We ran r²SCAN+rVV10+SOC on OsRuRh8 intermetallic in P2/m and found that its cell volume V (Z = 1) is 136.1 Å³ and its volume per atom is 13.61 Å³.